When C$_{4}$H$_{6}$CuO$_{5}$ [Pmn2$_{1}$, #31] is calculated with r2SCAN+rVV10, the exfoliation energy (E$_{exf}$) is 19.0 meV/Å^2, the E$_{exfol}$/atom is 28 meV per atom, the depth of the monolayer valence band maximum below the vacuum level is 6.04 eV and the E$_{vac}$ − E$_{CBM}$ (monolayer) is 4.32 eV. We ran r2SCAN on Ti$_{2}$OsPtSb$_{2}$ [I$\bar{4}$2d, #122] and found that its energy above the convex hull is 0.0 meV per atom, its crystal binding energy relative to isolated atoms is 5.48 eV per atom, its crystallographic density D$_{x}$ is 10.26 g/cm³ and its ΔH$_{f}$ (incl. SOC) is -0.755 eV per atom. We ran r2SCAN on magnesite (MgCO$_{3}$) [R$\bar{3}$c, #167] and found that its electron polaron coupling constant α is 3.46, its polaronic binding energy of a conduction electron is 283 meV, its electron effective mass including polaronic renormalisation is 2.7 m₀, its valence-band Fröhlich constant is 6.94 and its average ħω_LO is 78 meV. When Cu$_{2}$TlGaSe$_{4}$ [I$\bar{4}$2m, #121] is calculated with N12, the atomic volume is 23.5 Å³ per atom. We ran r2SCAN+rVV10 on cubic ZnGa$_{2}$O$_{4}$(100) on a cubic Rh(100) substrate (remark: an idealized interface; this method failed its lab check) and found that its static (relaxed-ion) inverse interfacial capacitance is 0.0 m²/F and its relaxed-ion interfacial contribution to the equivalent oxide thickness is 0.0 Å. When ZrZnIn [Amm2, #38] is calculated with r2SCAN, the resistivity × MFP, worst axis is 27.5 ×10⁻¹⁶ Ω m². When Mg2IrAuSb2 [P-4m2] is calculated with r2SCAN+rVV10, the magnetization M is 0.00 μ_B/atom. We ran HSE06 on Cs$_{2}$PbCl$_{6}$ [P$\bar{3}$m1, #164] and found that its formation energy per atom is -1.42 eV per atom. When Ti$_{2}$TaZn$_{2}$ [I4/mmm, #139] is calculated with r2SCAN, the Curie-Weiss temperature θ$_{CW}$ is 169 K. When Bi$_{2}$Se$_{3}$ [P2$_{1}$/m, #11] is calculated with r2SCAN+rVV10, the max. phonon frequency is 187 cm^-1, the highest LO phonon frequency at Γ is 187 cm^-1, the average phonon wavenumber is 100 cm^-1, the first-moment Debye temperature is 192 K, the maximum phonon gap is 0 cm^-1 and the phonon zero-point energy E$_{ZP}$ is 18.6 meV per atom. Experimentally, Bi2Se3 (R-3m) has a Debye temperature of 182 K (0 K). We ran r2SCAN on LaMgPd$_{2}$Al [P4/nmm, #129] and found that its absorption cross section per particle volume (C$_{abs}$/V) for a small sphere immersed in water, 400 to 700 nm is 29 μm²/μm³ and its absorption cross section per particle volume (C$_{abs}$/V) for a small sphere immersed in water, 700 to 1350 nm is 5.1 μm²/μm³. We ran r2SCAN+U on Tl$_{2}$NiCo$_{3}$F$_{12}$ [C2/m, #12] and found that its abs(m$_{spin}$) on Ni (SOC) is 1.72 μB and its total spin magnetic moment with spin-orbit coupling is 3.00 μB per formula unit. When electrons in BaAg$_{2}$SnSeS$_{3}$ [P1, #1] is calculated with HSE06 + SOC, the thermopower at 900 K for a doping level of 1e+18 cm⁻³ is -489 uV/K, the thermopower at 900 K for a doping level of 1e+19 cm⁻³ is -295 uV/K and the thermopower at 900 K for a doping level of 1e+20 cm⁻³ is -128 uV/K. When C8H8AgN3O3 [P-1] is calculated with r2SCAN+rVV10, the electron effective mass along an axis tilted 23 degrees from [1$\bar{1}$1] is 2.5 m₀ and the electron effective mass along an axis tilted 19 degrees from [1$\bar{1}$$\bar{1}$] is 5.6 m₀. When orthorhombic SrCeO$_{3}$ (at 300 K) is calculated with r2SCAN, the intragrain lattice thermal conductivity along a for a grain size of 100 nm is 1.7 W m⁻¹ K⁻¹, the intragrain lattice thermal conductivity along b for a grain size of 100 nm is 1.8 W m⁻¹ K⁻¹ and the lattice thermal conductivity along the c axis within a single 100 nm grain is 1.8 W m⁻¹ K⁻¹. We ran r2SCAN on Mn$_{2}$Al$_{5}$ [P6$_{3}$/mmc, #194] and found that its Bader partial charge averaged over Mn sites is -2.08 e and its Bader partial charge averaged over Al sites is 0.83 e. When the (100) surface of Pt2Ni [I4/mmm] (5.4 Å film) is calculated with HSE06 (remark: doubtful: it includes the strain energy of another functional's geometry), the surface energy γ is 1.86 J/m^2. We ran r2SCAN + SOC on SrSeF$_{6}$ [Fm$\bar{3}$m, #225] and found that its r2SCAN gap with SOC is 4.81 eV. When Mg$_{4}$AuIn$_{2}$ [I4/mmm, #139] is calculated with r2SCAN+rVV10, the atomic volume is 21.9 Å³ per atom. When CsKVS3 [C2/m] is calculated with r2SCAN+rVV10, the stiffness matrix element C$_{11}$ is 42.4 GPa, the stiffness matrix element C$_{12}$ is 8.7 GPa, the stiffness matrix element C$_{13}$ is 15.5 GPa, the stiffness matrix element C$_{22}$ is 44.0 GPa, the stiffness matrix element C$_{23}$ is 8.7 GPa and the stiffness matrix element C$_{33}$ is 47.4 GPa. When Sr$_{4}$F$_{9}$ [I4/mmm, #139] is calculated with r2SCAN, the separation of the valence-band edges of the two spin channels is 0.03 eV. We ran BEEF-vdW on Mg$_{2}$Hg$_{3}$SSe$_{4}$ [R3m, #160] and found that its atomic volume is 29.0 Å³ per atom. When Lu$_{3}$InC$_{6}$N$_{12}$ [R3, #146] is calculated with PBEsol, the calculated band gap is 3.26 eV. When Lu(TeO3)Br [Pnma] is calculated with r2SCAN, the average atomic basin volume of lutetium from Bader analysis is 12.4 Å^3, the average atomic basin volume of tellurium from Bader analysis is 20.3 Å^3, the average atomic basin volume of bromine from Bader analysis is 37.0 Å^3 and the average atomic basin volume of oxygen from Bader analysis is 15.9 Å^3.